DFT results

Calculations on ordered PbS0.8Te0.2 in R-3m with PBEsol yield a minimum optical phonon frequency ω_min at the Γ point (imaginary modes negative) of 31.15 cm-1.
Calculations on YAu in Cmcm with r²SCAN yield a minimum optical phonon frequency ω_min at the Γ point (imaginary modes negative) of 70.29 cm-1.
Calculations on ZrPt2S3Se3 in P3m1 with rVV10 yield a minimum optical phonon frequency ω_min at the Γ point (imaginary modes negative) of 27.24 cm-1.
With r²SCAN, we obtain for rhombohedral BiFeO3 in R3c (-3% equibiaxial strain in (0001), other strain components zero) a minimum optical phonon frequency ω_min at the Γ point (imaginary modes negative) of 96.38 cm-1.
Calculations on Ba2Ca2IBr7 in Cm with HSE06+D3(BJ) yield a minimum optical phonon frequency ω_min at the Γ point (imaginary modes negative) of 14.97 cm-1.
Calculations on Al2Te5 in Cmc21 (+2% equibiaxial strain in (001), other strain components zero) with PET-OMAD-S+D3(BJ) (machine-learned potential) yield a minimum optical phonon frequency ω_min at the Γ point (imaginary modes negative) of 24.25 cm-1.
With HSEsol, we obtain for MgRh2In in Fm-3m a minimum optical phonon frequency ω_min at the Γ point (imaginary modes negative) of 182.0 cm-1.
Calculations on GeSiC2 in R3m (at 10 GPa) with r²SCAN yield a minimum optical phonon frequency ω_min at the Γ point (imaginary modes negative) of 168.4 cm-1 and a lattice thermal conductivity in the c direction at room temperature of 169.8 W/m-K.
Calculations on Li2PbGeS3Se in Cm (-2% (010) biaxial strain) with PBEsol yield a minimum optical phonon frequency ω_min at the Γ point (imaginary modes negative) of 29.53 cm-1, an average high-frequency dielectric constant of 8.529 and a long-wavelength index of refraction (isotropic average) of 2.920.
Calculations on Ge4SiC3 in P3m1 with LDA yield a minimum optical phonon frequency ω_min at the Γ point (imaginary modes negative) of 48.78 cm-1.
Calculations on SrCuGa2Al in I-4m2 with PBEsol yield a minimum optical phonon frequency ω_min at the Γ point (imaginary modes negative) of 70.01 cm-1.
With PET-OMat-S (machine-learned potential), we obtain for TiNi3Au2 in Cmmm a minimum optical phonon frequency ω_min at the Γ point (imaginary modes negative) of 83.99 cm-1.